Simulation summary

## NbZr₃C₂N₂ (R3̄m, rhombohedral)
DFT (r2SCAN) results
a-axis resistivity at 300 K: 21 μΩ-cm
c-axis resistivity at 300 K: 26 μΩ-cm